Within PBEsol+DMFT, TiNiCo4 [F-43m] (using the TiIrCo4 cell parameters) is found to have an electronic specific heat coefficient of 85.20 mJ/(mol K²).

RuPtP [Pnma] was studied in r2SCAN meta-GGA, where its convex hull distance ΔE_hull equals 0.0 meV atom⁻¹, its atomization energy per atom equals 5.69 eV atom⁻¹, its total DOS at the Fermi energy equals 0.31 per eV per atom, its bare linear specific-heat coefficient γb equals 2.16 mJ/(mol K²), its density equals 12.45 g/cc and its E_form (SOC) equals -0.552 eV atom⁻¹.